Simulation summary

La6S5 in C2/m | r2SCAN+rVV10 | unscreened plasma energy of the conduction electrons: 2.91 eV | minimum unscreened plasma energy over polarizations: 2.35 eV | ħω of the lowest plasmon: 12.00 eV | plasmonic figure of merit −ε′/ε″ at 633 nm: 0.81 | αs (opaque sample): 43 % | VLT (10 nm film): 63 %
Nb2CrHfC4 in C2/m, No. 12, AFM stacking of FM (001) layers | r2SCAN meta-GGA | DOS within ~0.4 eV of EF: 0.315 states/eV per atom | maximum site-projected spin moment: 2.394 Bohr magnetons
Mo3B2 in Immm | r2SCAN meta-GGA | Mo 4d partial density of states at the Fermi level per eV per Mo atom: 0.73 | B 2p partial density of states at the Fermi level per eV per B atom: 0.080
GaRhMnTa in F-43m, No. 216 | r2SCAN meta-GGA | electron effective mass for density of states calculations: 2.9 mₑ | effective DOS Nc (T = 300 K): 1.2e+20 per cm³ | energy separation to the next conduction band: 0.05 eV | effective mass (holes): 0.41 mₑ | DOS effective mass m*_DOS (holes): 0.81 mₑ | effective DOS Nv (T = 300 K): 1.8e+19 per cm³